DFT results

When HgCd2Se3 (space group #9) (T = 300 K) is calculated with r²SCAN+rVV10, the cubic anharmonic force as a percentage of the harmonic force at classical thermal displacements is 26 and the percentage contribution of four-phonon processes to the scattering of heat-carrying phonons is 36.
We ran r²SCAN on MgTiN2 (space group Pnma) (at 600 K) and found that its cubic anharmonic force as a percentage of the harmonic force at classical thermal displacements is 19, its percentage contribution of four-phonon processes to the scattering of heat-carrying phonons is 15 and its tunnelling contribution as a percentage of thermal conductivity is 10.
We ran r²SCAN on bismuth indate (space group #148) (T = 300 K) and found that its cubic anharmonic force as a percentage of the harmonic force at classical thermal displacements is 16, its percentage contribution of four-phonon processes to the scattering of heat-carrying phonons is 9 and its tunnelling contribution as a percentage of thermal conductivity is 17.
We ran r²SCAN on GaO (space group Immm) (at 300 K) and found that its cubic anharmonic force as a percentage of the harmonic force at classical thermal displacements is 15, its percentage contribution of four-phonon processes to the scattering of heat-carrying phonons is 11 and its tunnelling contribution as a percentage of thermal conductivity is 2.
When AlTiN2 (space group P4/mmm) (at 300 K) is calculated with r²SCAN, the cubic anharmonic force as a percentage of the harmonic force at classical thermal displacements is 12, the percentage contribution of four-phonon processes to the scattering of heat-carrying phonons is 7 and the tunnelling contribution as a percentage of thermal conductivity is 1.
When type-II clathrate germanium (T = 600 K) is calculated with r²SCAN, the cubic anharmonic force as a percentage of the harmonic force at classical thermal displacements is 21, the percentage contribution of four-phonon processes to the scattering of heat-carrying phonons is 10 and the tunnelling contribution as a percentage of thermal conductivity is 2.
When lithium hexathiohypodiphosphate (space group #164) (T = 300 K) is calculated with r²SCAN, the cubic anharmonic force as a percentage of the harmonic force at classical thermal displacements is 18, the percentage contribution of four-phonon processes to the scattering of heat-carrying phonons is 11 and the tunnelling contribution as a percentage of thermal conductivity is 29.
When Sr2GeO4 (space group I4/mmm) (at 600 K) is calculated with r²SCAN, the cubic anharmonic force as a percentage of the harmonic force at classical thermal displacements is 20, the percentage contribution of four-phonon processes to the scattering of heat-carrying phonons is 9 and the tunnelling contribution as a percentage of thermal conductivity is 10.
We ran r²SCAN+U on MnNbO3 (space group #2) (T = 300 K) and found that its cubic anharmonic force as a percentage of the harmonic force at classical thermal displacements is 16, its percentage contribution of four-phonon processes to the scattering of heat-carrying phonons is 7 and its tunnelling contribution as a percentage of thermal conductivity is 5.
When CaSnWO6 (space group #163) (T = 600 K) is calculated with r²SCAN, the cubic anharmonic force as a percentage of the harmonic force at classical thermal displacements is 21, the percentage contribution of four-phonon processes to the scattering of heat-carrying phonons is 9 and the tunnelling contribution as a percentage of thermal conductivity is 19.
We ran r²SCAN+rVV10 on Y4OsBr4 (space group #15) (T = 300 K) and found that its cubic anharmonic force as a percentage of the harmonic force at classical thermal displacements is 15, its percentage contribution of four-phonon processes to the scattering of heat-carrying phonons is 5 and its tunnelling contribution as a percentage of thermal conductivity is 10.
When CuBSe2 (space group #33) (T = 300 K) is calculated with r²SCAN, the cubic anharmonic force as a percentage of the harmonic force at classical thermal displacements is 17, the percentage contribution of four-phonon processes to the scattering of heat-carrying phonons is 5 and the tunnelling contribution as a percentage of thermal conductivity is 3.
When Mg2GaPN4 (space group #31) (T = 300 K) is calculated with r²SCAN, the cubic anharmonic force as a percentage of the harmonic force at classical thermal displacements is 13, the percentage contribution of four-phonon processes to the scattering of heat-carrying phonons is 2 and the tunnelling contribution as a percentage of thermal conductivity is 0.00.
We ran r²SCAN on CuMgRhO4 (space group #74) (T = 300 K) and found that its cubic anharmonic force as a percentage of the harmonic force at classical thermal displacements is 16, its percentage contribution of four-phonon processes to the scattering of heat-carrying phonons is 4 and its tunnelling contribution as a percentage of thermal conductivity is 2.
We ran r²SCAN+rVV10 on CuInSnSe4 (space group #82) (T = 300 K) and found that its cubic anharmonic force as a percentage of the harmonic force at classical thermal displacements is 20, its percentage contribution of four-phonon processes to the scattering of heat-carrying phonons is 14 and its tunnelling contribution as a percentage of thermal conductivity is 2.
We ran r²SCAN on TiAl3-type VPd3 (T = 300 K) and found that its cubic anharmonic force as a percentage of the harmonic force at classical thermal displacements is 16, its percentage contribution of four-phonon processes to the scattering of heat-carrying phonons is 7 and its tunnelling contribution as a percentage of thermal conductivity is 2.
We ran r²SCAN on Sr2InNbO6 (space group #14) (T = 300 K) and found that its cubic anharmonic force as a percentage of the harmonic force at classical thermal displacements is 15, its percentage contribution of four-phonon processes to the scattering of heat-carrying phonons is 10 and its tunnelling contribution as a percentage of thermal conductivity is 14.
When YAcO2Se (space group #99) (T = 600 K) is calculated with r²SCAN, the cubic anharmonic force as a percentage of the harmonic force at classical thermal displacements is 20, the percentage contribution of four-phonon processes to the scattering of heat-carrying phonons is 9 and the tunnelling contribution as a percentage of thermal conductivity is 2.
We ran r²SCAN+U on Y2TiVO6 (space group #14) (T = 600 K) and found that its cubic anharmonic force as a percentage of the harmonic force at classical thermal displacements is 21, its percentage contribution of four-phonon processes to the scattering of heat-carrying phonons is 12 and its tunnelling contribution as a percentage of thermal conductivity is 24.
We ran r²SCAN+rVV10 on TlTmS2 (space group #166) (T = 300 K) and found that its cubic anharmonic force as a percentage of the harmonic force at classical thermal displacements is 20, its percentage contribution of four-phonon processes to the scattering of heat-carrying phonons is 22 and its tunnelling contribution as a percentage of thermal conductivity is 5.
When Sn3O4 (space group P21/c) (at 300 K) is calculated with r²SCAN+rVV10, the cubic anharmonic force as a percentage of the harmonic force at classical thermal displacements is 16, the percentage contribution of four-phonon processes to the scattering of heat-carrying phonons is 5 and the tunnelling contribution as a percentage of thermal conductivity is 2.
We ran r²SCAN+rVV10 on K2PrBr5 (space group #62) (T = 300 K) and found that its cubic anharmonic force as a percentage of the harmonic force at classical thermal displacements is 24, its percentage contribution of four-phonon processes to the scattering of heat-carrying phonons is 11 and its tunnelling contribution as a percentage of thermal conductivity is 33.
When BaB2C2 (space group I4/mcm) (at 300 K) is calculated with r²SCAN, the cubic anharmonic force as a percentage of the harmonic force at classical thermal displacements is 13, the percentage contribution of four-phonon processes to the scattering of heat-carrying phonons is 11 and the tunnelling contribution as a percentage of thermal conductivity is 1.
When Mg3Al14O24 (space group #8) (T = 600 K) is calculated with r²SCAN, the cubic anharmonic force as a percentage of the harmonic force at classical thermal displacements is 17, the percentage contribution of four-phonon processes to the scattering of heat-carrying phonons is 5 and the tunnelling contribution as a percentage of thermal conductivity is 17.
We ran r²SCAN+U on BiNi2InO6 (space group #146) (T = 300 K) and found that its cubic anharmonic force as a percentage of the harmonic force at classical thermal displacements is 15, its percentage contribution of four-phonon processes to the scattering of heat-carrying phonons is 3 and its tunnelling contribution as a percentage of thermal conductivity is 2.
We ran r²SCAN+U on triple perovskite barium cobalt niobate (T = 600 K) and found that its cubic anharmonic force as a percentage of the harmonic force at classical thermal displacements is 21, its percentage contribution of four-phonon processes to the scattering of heat-carrying phonons is 12 and its tunnelling contribution as a percentage of thermal conductivity is 26.
We ran r²SCAN on Nd2HfS5 (space group #62) (T = 300 K) and found that its cubic anharmonic force as a percentage of the harmonic force at classical thermal displacements is 15, its percentage contribution of four-phonon processes to the scattering of heat-carrying phonons is 3 and its tunnelling contribution as a percentage of thermal conductivity is 9.
We ran r²SCAN+U on Na2VOF4 (space group #15) (T = 300 K) and found that its cubic anharmonic force as a percentage of the harmonic force at classical thermal displacements is 19, its percentage contribution of four-phonon processes to the scattering of heat-carrying phonons is 24 and its tunnelling contribution as a percentage of thermal conductivity is 45.
We ran r²SCAN on CaGa4O7 (space group #15) (T = 300 K) and found that its cubic anharmonic force as a percentage of the harmonic force at classical thermal displacements is 16, its percentage contribution of four-phonon processes to the scattering of heat-carrying phonons is 8 and its tunnelling contribution as a percentage of thermal conductivity is 7.
When Ga7BN8 (space group #8) (T = 300 K) is calculated with r²SCAN, the cubic anharmonic force as a percentage of the harmonic force at classical thermal displacements is 13 and the percentage contribution of four-phonon processes to the scattering of heat-carrying phonons is 2.
When BaSb2S4 (space group P21/c) (at 300 K) is calculated with r²SCAN+rVV10, the cubic anharmonic force as a percentage of the harmonic force at classical thermal displacements is 20, the percentage contribution of four-phonon processes to the scattering of heat-carrying phonons is 11 and the tunnelling contribution as a percentage of thermal conductivity is 36.
We ran r²SCAN on ordered Ga0.5Al0.5PO4 (space group #5) (T = 300 K) and found that its cubic anharmonic force as a percentage of the harmonic force at classical thermal displacements is 13.